GeO2 (space group I41/amd), temperature: 300, bands: hse06, carriers: electrons, doping: 19 by r²SCAN's bands fitted to HSE06's (with spin-orbit coupling) → HSE06+SOC band gap of the bands used 4.48 eV
Zn₂CaO₃ (space group Cmc2₁, No. 36) by r²SCAN's bands fitted to HSE06's (with spin-orbit coupling) → HSE06+SOC band gap of the bands used 3.46 eV
Te₈S (space group C2, No. 5), temperature: 600, bands: hse06, carriers: holes, doping: 19 by r²SCAN's bands fitted to HSE06's (with spin-orbit coupling) → HSE06+SOC band gap of the bands used 0.83 eV
ordered CdTe₀.₂S₀.₈ (space group I4̄, No. 82), temperature: 600, bands: hse06, carriers: electrons, doping: 19 by r²SCAN's bands fitted to HSE06's (with spin-orbit coupling) → HSE06+SOC band gap of the bands used 1.79 eV
ordered Mg₀.₇₅Hg₀.₂₅Te (space group I4̄2m, No. 121), temperature: 600, bands: hse06, carriers: holes, doping: 19 by r²SCAN's bands fitted to HSE06's (with spin-orbit coupling) → HSE06+SOC band gap of the bands used 2.03 eV
ordered W₀.₅Mo₀.₅Te₀.₅Se₁.₅ (space group Pmn2₁, No. 31), temperature: 600, bands: hse06, carriers: electrons, doping: 19 by r²SCAN's bands fitted to HSE06's (with spin-orbit coupling) → HSE06+SOC band gap of the bands used 1.23 eV
BiCuTe2 (space group Pnma) by r²SCAN's bands fitted to HSE06's (with spin-orbit coupling) → HSE06+SOC band gap of the bands used 0.39 eV
HgAg₂SiSe₂S₂ (space group C2, No. 5) by r²SCAN's bands fitted to HSE06's (with spin-orbit coupling) → HSE06+SOC band gap of the bands used 1.25 eV